Simulation summary

Compound & Space group & Theory & Result \\
\hline
HfTaSnTe$_6$ & P3m1, No. 156 & r2SCAN+D3(BJ) & cell volume V (9 atoms) 271.7 Å³ \\
rhombohedral GeTe & - & LDA & cell volume V (hexagonal axes) 152.3 Å³; number of atoms in the cell 6 \\
Ba$_2$N$_2$H & C2/c, No. 15 & r2SCAN & cell volume V 416.2 Å³; number of formula units Z 4 \\
CuCd$_2$GaSe$_4$ & Pmn2$_1$, No. 31 & r2SCAN & cell volume V (16 atoms) 403.7 Å³ \\
Ge$_5$C$_7$ & P3m1, No. 156 & GFN1-xTB (tight binding) & cell volume V (12 atoms) 139.7 Å³ \\
VCo2Pb & Fm-3m & PET-OMat-S (machine-learned potential) & cell volume V (Z = 4) 230.9 Å³ \\
hcp Pb & P6$_3$/mmc, No. 194 & EAM (force field) & cell volume V 60.85 Å³; number of atoms in the cell 2; volume per atom 30.43 Å³ \\
Pb$_7$Se$_6$Te & C2/m, No. 12 & r2SCAN & cell volume V 847.1 Å³; number of formula units Z 2 \\